| formula | space group | theory | remark | result |
|---|---|---|---|---|
| Ni₂Al | No. 62 | DFT (PBEsol) | - | volume of the conventional unit cell (Z = 4) 134.3 Å³; volume per atom 11.19 Å³ |
| Rb₂YPuS₄ | No. 10 | r2SCAN+rVV10 | - | unit cell volume (Z = 1) 221.5 Å³ |
| HfZr₂NbN₄ | No. 47 | DFT (r2SCAN) | - | unit cell volume 92.87 Å³; number of atoms in the cell 8 |
| HfTa₂Si₆ | No. 21 | PET-OMAD-S (machine-learned potential) | - | unit cell volume 265.8 Å³; number of formula units Z 2 |
| Cs₃Li₂Al₃TiF₁₈ | No. 160 | DFT (r2SCAN) | - | unit cell volume (hexagonal axes, Z = 3) 1341 Å³ |
| ZrNiGe₂Si₂ | No. 5 | PET-OMat-S (machine-learned potential) | - | unit cell volume 191.1 Å³; number of atoms in the cell 12 |
| Re₃Sn | No. 223 | hybrid DFT (HSE06) | - | cell volume 126.9 Å³; number of atoms in the cell 8; volume per atom 15.86 Å³ |
| γ-trisilicon tetranitride | - | revPBE | - | cell volume V (Z = 8) 482.3 Å³; volume per atom 8.612 Å³ |
| open-framework elemental silicon (Si24) | - | PET-OMat-S (machine-learned potential) | - | unit cell volume (24 atoms) 528.3 Å³; volume per atom 22.01 Å³ |
| cubic perovskite caesium cadmium fluoride | - | DFT (PBE) | - | conventional cell volume 94.31 Å³; number of formula units Z 1; volume per atom 18.86 Å³ |
| Ca2NH | P-3m1 | PBE+D3 | - | unit cell volume (4 atoms) 64.82 Å³; volume per atom 16.20 Å³ |
| Ba₂Ag | No. 62 | DFT (r2SCAN) | - | unit cell volume 545.4 Å³; number of atoms in the cell 12 |
| Mo₄NiC₂ | No. 139 | DFT (r2SCAN) | - | volume of the conventional unit cell (14 atoms) 168.1 Å³; volume per atom 12.01 Å³ |
| Ti₄CuZn | No. 123 | DFT (r2SCAN) | - | conventional cell volume 93.84 Å³; number of atoms in the cell 6 |
| MgBeSe₂ | No. 166 | DFT (PBEsol) | - | unit cell volume (hexagonal axes, Z = 3) 207.1 Å³ |
| zinc monoxide | No. 194 | PBEsol+D3 | doubtful: it relaxed to a cell whose proportions differ from the given one's by over 8% | volume of the conventional unit cell 50.61 Å³; number of formula units Z 2 |
| MgZr₂ScRu₂ | No. 123 | DFT (PBEsol) | - | unit cell volume 109.4 Å³; number of atoms in the cell 6 |
| cubic perovskite barium zirconium trisulfide | - | PET-MAD-S 1.6 (machine-learned potential) | - | conventional cell volume (5 atoms) 127.2 Å³ |
| LaH₂Cl | No. 166 | r2SCAN+D3(BJ) | - | unit-cell volume (hexagonal axes) 414.7 Å³; number of formula units Z 6 |
| CuAu-type NiPt | - | DFT (PBEsol) | - | unit cell volume 25.64 Å³; number of formula units Z 1 |
| Mo₂WB₆ | No. 166 | hybrid DFT (HSE06) | - | cell volume V (hexagonal axes, 27 atoms) 234.2 Å³ |
| KCrUO₆ | No. 14 | r2SCAN+U | - | unit cell volume 561.6 Å³; number of atoms in the cell 36; volume per atom 15.60 Å³ |
| Y₂InGaN₄ | No. 38 | r2SCAN+D3(BJ)-ATM | - | unit cell volume (16 atoms) 250.2 Å³; volume per atom 15.64 Å³ |
| AlPSe₃ | No. 146 | PET-OMAD-S+D3(BJ) (machine-learned potential) | - | unit cell volume (hexagonal axes) 617.3 Å³; number of formula units Z 6 |